DFT results

formula & space group & theory & result \\
\hline
Ti6C2O & P42/mnm & r2SCAN & cell volume V (Z = 2) 229.7 Å³ \\
InGaNAs & R3m & PET-OMat-S (machine-learned potential) & cell volume V (hexagonal axes) 235.9 Å³; number of formula units Z 3; volume per atom 19.66 Å³ \\